DFT results

r²SCAN+rVV10 with HSE06 band edges gives a samarium substitutional on strontium (Sm_{Sr}) in Sr₃Te₂S (space group I4/mmm) (Wyckoff position 4e (0, 0, 0.34), at the chemical potential limit most favorable to the defect) (remark: further charges may be stable) a formation energy with Fermi level at valence band top (charge +1) of -1.56 eV and a formation energy with Fermi level at valence band top (charge 0) of 0.92 eV.
r²SCAN with HSE06 band edges gives a tin vacancy defect (Vac_{Sn}) in BeZnSn₂As₄ (space group I-4) (2b site (0, 0, 0.5), under growth conditions most favorable to the defect) (remark: further charges may be stable) a formation energy with Fermi level at valence band top (charge -4) of 6.51 eV.
r²SCAN with HSE06 band edges predicts that Ce vacancy in filled skutterudite CeFe4P12 (space group Im-3) (in the growth that favours it most) (remark: further charges may be stable) has a formation energy with Fermi level at valence band top (charge -4) of 3.36 eV.
r²SCAN with HSE06 band edges gives a copper substitutional on gallium (Cu_{Ga}) in beta-Ga₂O₃ (most favourable growth environment for this defect, position 4i, (x, y, z) = (0.34, 0, 0.19)) (remark: further charges may be stable) a formation energy with Fermi level at valence band top (charge 0) of 1.00 eV, a formation energy with Fermi level at valence band top (charge -1) of 3.65 eV and a formation energy with Fermi level at valence band top (charge -2) of 8.46 eV.